Computed values

According to PBE+U, hexagonal Fe2P (remark: in its own antiferromagnetic order) has a magnetic moment of 0.00 μB/formula unit.
According to r²SCAN, Na2Ca2(CO3)3 (Amm2) has a net magnetic moment of 0.00 μB/formula unit.
According to r²SCAN, LaPdGe3 (I4mm) has a total spin moment of 0.00 μB/formula unit.
According to r2SCAN+rVV10, Sc4CI4Cl (C2/m) has a magnetic moment of 0.00 μB/formula unit.
At the r²SCAN level, ScAlO3 (R3c) shows a net moment of 0.00 μB/formula unit.
According to r²SCAN, Ce2S2Te (P-3m1) (remark: other calculations of this phase find no net moment) has a magnetic moment of 2.0 μB/formula unit.
At the r²SCAN level, RhV4S8 (P-1) shows a magnetic moment per formula unit of 0.00 μB.
According to r²SCAN, Mg4H(BH4)7 (Cm) has a magnetic moment per formula unit of 0.00 μB.
At the r²SCAN level, NdAgCl4 (I41/a) (remark: 4f moments left out) shows a magnetic moment of 0.00 μB/formula unit.
At the r2SCAN+U level, Rb4Cu2HgO4 (Pbam) shows a net moment of 0.00 μB/formula unit.
At the r²SCAN level, ZnPt(CN)4 (P42/mcm) shows a total magnetic moment per formula unit of 0.00 μB.
According to r²SCAN, Rb2O2 (Immm) has a total spin moment of 0.00 μB/formula unit.
At the r2SCAN+U level, SrMgNiF6 (P-31c) shows a net moment of 2.00 μB/formula unit.
At the r2SCAN+rVV10 level, K2LaCo4Ge4 (I4/mmm) shows a total magnetization of 0.00 μB per formula unit.
According to r²SCAN, Np2Rh3As (R-3m) has a magnetic moment per formula unit of 0.00 μB.
According to PBE, VNbO4 (I-4m2) (remark: another spin order may be lower) has a total magnetic moment of 1.84 μB per formula unit.
At the r²SCAN level, Ta4Si (P2/c) shows a total spin moment of 0.00 μB per formula unit.
At the r²SCAN level, NiTeSe2 (R-3m) shows a magnetic moment of 0.00 μB/formula unit.
At the r²SCAN level, NaCo3H6 (C2/m) (remark: the magnetic order is undecided) shows a net magnetic moment per f.u. of 4.0 Bohr magnetons.
According to r²SCAN, Cu2S (P6322) has a total magnetic moment of 0.00 μB per formula unit.
At the PBE+U level, EuHfCu7 (C2/m) (remark: another spin order may be lower) shows a net magnetic moment per f.u. of 7.21 Bohr magnetons.
According to PBEsol, MnFe2Pt3 (P2/m) (remark: not the ground state) has a magnetic moment of 10.31 μB/formula unit.
At the r²SCAN level, TaSn (Pmmm) shows a magnetic moment per formula unit of 0.00 μB.
According to r2SCAN+U, MgMn2Mo3O12 (P2/c) has a magnetic moment of 0.00 μB/formula unit.
According to HSEsol, Tl3SbS3 (R3m) has a net magnetic moment of 0.00 μB per formula unit.
According to r²SCAN, Cs2Nb3TcO12 (Pmn21) has a magnetic moment of 0.00 μB per formula unit.
According to PBE, B2 HfCo (remark: doubtful) has a net moment of 0.92 μB/formula unit.
According to r2SCAN+U, Li2FeF4 (Cmmm) has a total spin moment of 0.00 μB per formula unit.
According to HSE06+D3, CuPt2S4 (P2/m) has a magnetic moment of 0.00 μB/formula unit.
At the PBE level, CaNi2Si (P63/mmc) shows a magnetic moment per formula unit of 0.00 μB.
According to r2SCAN+rVV10, Be3SiPS2Cl3 (Fmm2) has a magnetic moment of 0.00 μB per formula unit.
At the r2SCAN+U+rVV10 level, V3O7 (Pmm2) (remark: the magnetic order is undecided) shows a magnetic moment of 1.0 μB/formula unit.